First-principles data

K3La2AcSe6 (C2/m) was studied in r2SCAN+rVV10, where its volume of the conventional unit cell equals 780.7 Å³ and its number of formula units Z equals 2.

Within RPBE, In4PN3 (P-43m) is found to have a conventional cell volume of 149.2 Å³ and a number of atoms in the cell of 8.

Within r2SCAN, TaRh2Zn (Pmmm) is found to have a cell volume V of 58.40 Å³ and a number of formula units Z of 1.

Within r2SCAN, Li2BeGeO4 (Pc) is found to have a unit cell volume (Z = 2) of 149.1 Å³.